Simulation summary

double perovskite Ba2LuO6Ta | DFT-PBE | unit cell volume (Z = 4) 604.6 Å³ | volume per atom 15.11 Å³
RuIr2B2 (ruthenium iridium boride) [R3m, #160] | DFT (r2SCAN) | unit cell volume (hexagonal axes, Z = 3) 167.6 Å³
Sc2ZnAg intermetallic [Fm-3m, #225] | DFT-PBEsol | unit cell volume (Z = 4) 300.2 Å³
CuLa2LiO2Te2 [P-4m2, #115] | DFT (r2SCAN) | unit cell volume (8 atoms) 167.2 Å³